Sc$_{2}$Se$_{4}$Sn [R-3m, rhombohedral] by HSE => electron band mass 1.50 m0
In$_{2}$NiSn [P3m1, trigonal] by PET-OMat-S (machine-learned potential) => cell volume per atom 22.9 Å3/atom
Ta$_{2}$TiW$_{8}$ [C2/m, monoclinic] by r²SCAN => L* (CIELAB colour) 79, a* value 1, b* value 3, CIELAB chroma C* 3
α-Sn [Fd-3m] by MS2 => D(E) averaged from about 0.2 eV below to about 0.2 eV above E$_{F}$ 0.037 states/eV per atom
Ge$_{4}$Mg$_{2}$Pt$_{4}$Sr [I-42m, tetragonal] by r²SCAN => average volume of strontium atoms by Bader partitioning 18.5 Å^3, average volume of magnesium atoms by Bader partitioning 7.0 Å^3, average volume of platinum atoms by Bader partitioning 26.9 Å^3, average volume of germanium atoms by Bader partitioning 18.8 Å^3
CdPt/a-Al$_{2}$O$_{3}$ gate stack by r²SCAN (remark: a learned potential made the glass) => vacuum work function of the electrode cleaved from the insulator 4.04 eV, unrelaxed interfacial separation energy per unit area 1.10 J/m2
β-In0.5Al1.5O3/β-Ga1.75In0.25O3 interface grown on β-In0.5Al1.5O3(001) by a dielectric-dependent hybrid+SOC (remark: this method failed a lab check: barrier for holes) => valence band discontinuity ΔE$_{v}$ (positive if higher in the first layer) -0.295 eV
AlPS$_{4}$ [P-42c, tetragonal], S-on-Al antisite defect by r²SCAN+rVV10 with HSE06 band edges => spectral width of the emission at T = 300 K (e⁻ capture, initial q = 0) 0.34 eV
Ge2SeS [Pmc21], self-trapped hole by r²SCAN+rVV10 (remark: no self-trapped carrier was found) => polaron binding energy 0.00 eV
Fe$_{3}$Sb$_{2}$Ti$_{2}$ [R3m, rhombohedral] by r²SCAN => avg. Bader charge (Ti) 1.27 e, avg. Bader charge (Fe) -0.51 e, avg. Bader charge (Sb) -0.51 e
CoCu$_{2}$Sc$_{2}$ [I4/mmm, tetragonal] by r²SCAN => optical reflectivity R at 450 nm 48 %, optical reflectivity R at 550 nm 41 %, optical reflectivity R at 633 nm 46 %, optical reflectivity R at 650 nm 48 %
O$_{4}$SbTiTl [P2$_{1}$/m, monoclinic] by r²SCAN+rVV10 => formation energy per atom -2.07 eV per atom
Tl3U2PuS6 [C2/m] by r²SCAN+rVV10 => unsigned on-site spin magnetic moment (U, w/ SOC) 2.28 Bohr magnetons, unsigned on-site spin magnetic moment (Pu, w/ SOC) 4.69 Bohr magnetons
TeZn [F-43m, cubic], substitutional Al impurity at the Zn site by HSE (remark: further charges may be stable) => ε(−/+) − E$_{v}$ 2.28 eV, E$_{c}$ − ε(−/+) 0.04 eV
AlCu$_{4}$In$_{3}$Se$_{8}$ [P1, triclinic] by r²SCAN => Fröhlich polaron constant α of conduction electrons 0.118, binding energy of the electron polaron 3.1 meV, m*$_{pol}$ (electron) 0.061 m0, hole Fröhlich parameter α$_{h}$ 0.369, E$_{b}$ (hole polaron) 9.9 meV, mean LO phonon frequency ω$_{LO}$ 27 meV
Te$_{4}$Zr$_{5}$ [I4/m, tetragonal], for T = 600 K by r²SCAN => percentage ratio of third-order to harmonic forces under classical thermal sampling 23, Γ$_{4ph}$ as a percentage of Γ$_{total}$ for heat-carrying phonons 6, coherences' conductivity κ$_{C}$ as a percentage of total lattice thermal conductivity 5
a-Hf$_{0.8}$Dy$_{0.2}$O$_{1.9}$ in contact with 4H-SiC by r²SCAN with hybrid band edges (remark: a learned potential made the glass; 4f levels left out) => hole tunneling barrier 2.206 eV
Pt$_{5}$Zr$_{3}$ [P4/mmm, tetragonal] by r²SCAN => optical reflectivity R at 450 nm 44 %, optical reflectivity R at 550 nm 41 %, optical reflectivity R at 633 nm 39 %, optical reflectivity R at 650 nm 39 %
C$_{5}$H$_{6}$O$_{7}$U [P2$_{1}$, monoclinic] by r²SCAN+rVV10 shifted to the HSE06 gap => long-wavelength refractive index 1.69, electronic dielectric constant 2.85, index of refraction at 589 nm 1.71, Δn (long-wavelength limit) 0.114, Δn(589 nm) 0.124, Abbe coefficient 38
B$_{4}$CaN$_{2}$OSc$_{4}$ [P3m1, trigonal] by r²SCAN => G 159 GPa, modulus of elasticity in tension 370 GPa
Hf7ZrO16 [P1], neutral O vacancy, site 1a at 0.68 0.43 0.3, O-rich by r²SCAN => defect formation energy 6.49 eV
Ca6Ge2N [Fm-3m] by r²SCAN => avg. Bader charge (Ca) 1.27 e, avg. Bader charge (Ge) -2.56 e, avg. Bader charge (N) -2.00 e
laitakarite (Bi$_{4}$SSe$_{2}$) by r²SCAN+rVV10 => L* (CIELAB colour) 75, a* value 0.00, b* value -7, CIELAB chroma C* 7
Hg3ZrS2F6 [P-3m1] by r²SCAN => energy above the convex hull 0.0 meV per atom, energy of cohesion 3.80 eV per atom, ρ$_{calc}$ 6.34 g/cm3, spin-orbit-corrected formation energy per atom -2.280 eV per atom